| Crystal | Space group | Method | Remark | Result |
|---|---|---|---|---|
| BN | Fmm2 | rVV10 | - | cell volume (8 atoms) 72.83 Å³; volume per atom 9.103 Å³ |
| monoclinic Pt2PdZrSc2 | C2/c | PBEsol | - | volume of the unit cell 440.0 Å³; number of formula units Z 4 |
| ZrNiGe | P-62m | r2SCAN | - | unit-cell volume (9 atoms) 140.2 Å³ |
| tetragonal NiCa2AsO6 | I4/m | PBE+U | - | volume of the conventional unit cell 223.2 Å³; number of formula units Z 2 |
| orthorhombic Rh3ScSi2 | Imma | r2SCAN | - | volume of the unit cell (Z = 4) 364.6 Å³ |
| tetragonal CoPtRuMn | P4mm | PBE | not the ground state | cell volume V (4 atoms) 53.63 Å³ |
| cubic indium bismuthide | Pm-3m | LDA | - | unit cell volume 55.54 Å³; number of formula units Z 1 |
| Zn4STe3 | R3m | optPBE-vdW | - | unit cell volume (hexagonal axes) 660.3 Å³; number of atoms in the cell 24 |
| rhombohedral Ti3ON | R3c | LDA | - | unit cell volume (hexagonal axes) 318.0 Å³; number of formula units Z 6 |
| tetragonal TiNiBa2O5 | P4/mmm | r2SCAN+rVV10 | - | volume of the conventional unit cell 123.3 Å³; number of atoms in the cell 9; volume per atom 13.70 Å³ |
| triclinic AlGaMo | P1 | r2SCAN | - | volume of the unit cell (Z = 2) 90.78 Å³; volume per atom 15.13 Å³ |
| tetragonal Al4Ga2NiNa | P4/mmm | r2SCAN | - | conventional cell volume 140.8 Å³; number of atoms in the cell 8; volume per atom 17.60 Å³ |
| monoclinic lithium metaborate | P2_1/c | r2SCAN | - | unit cell volume (16 atoms) 147.7 Å³ |
| Pd8ReSe15 | P1 | r2SCAN+rVV10 | - | unit cell volume 481.4 Å³; number of formula units Z 1 |
| rhombohedral Ga3BiS2Te4 | R3m | r2SCAN+D3(BJ) | - | volume of the conventional unit cell (hexagonal axes) 783.6 Å³; number of formula units Z 3 |
| trigonal Ga2SeS | P-3m1 | r2SCAN+rVV10 | - | unit cell volume 184.6 Å³; number of formula units Z 2 |
| orthorhombic SnRh2 | Pnma | PBEsol | - | volume of the conventional unit cell 185.9 Å³; number of formula units Z 4 |
| orthorhombic Ni3GeSi5 | Imm2 | r2SCAN | - | unit cell volume (Z = 2) 241.4 Å³ |
| GaAlP2 | Cm | LDA | - | unit-cell volume 321.1 Å³; number of formula units Z 4 |
| hexagonal Hf3AsP2 | P6_3/mmc | r2SCAN | - | cell volume V (Z = 2) 221.3 Å³ |
| TiNbBi | P4/nmm | HISS | - | volume of the conventional unit cell (Z = 2) 115.0 Å³ |
| cubic cesium aluminate | Fd-3m | HSE06 | - | volume of the conventional unit cell 536.6 Å³; number of atoms in the cell 32; volume per atom 16.77 Å³ |
| anti-Ruddlesden–Popper Ca4As2O | - | r2SCAN+rVV10 | - | cell volume (14 atoms) 313.2 Å³ |
| rhombohedral Ni2PdGe4 | R-3m | PBEsol | - | unit cell volume (hexagonal axes, Z = 3) 315.7 Å³ |
| monoclinic ZrPa2Ca3N6 | C2/m | r2SCAN | - | unit cell volume (24 atoms) 351.6 Å³; volume per atom 14.65 Å³ |
| tetragonal In4AgNi | P4/mmm | LAK | - | unit-cell volume (Z = 1) 141.3 Å³ |
| orthorhombic Ga2BAs2Sb | Imm2 | SevenNet-0+D3(BJ) (machine-learned potential) | - | volume of the conventional unit cell (12 atoms) 245.3 Å³ |
| tetragonal Co4HoB4 | P4_2/nmc | PBE | - | cell volume V (Z = 2) 173.7 Å³ |
| HgMgSeTe | R3m | vdW-DF-cx | - | unit cell volume (hexagonal axes, 12 atoms) 378.9 Å³ |
| BaAg2SiSe4 | I-42m | r2SCAN | - | volume of the unit cell 420.7 Å³; number of atoms in the cell 16 |
| Zn2Ga3Ge5 | P-1 | r2SCAN | - | volume of the unit cell 1588 Å³; number of atoms in the cell 80 |
| cubic potassium hexafluoronickelate(IV) | Fm-3m | MACE-MPA-0 (machine-learned potential) | - | cell volume V 591.2 Å³; number of formula units Z 4; volume per atom 16.42 Å³ |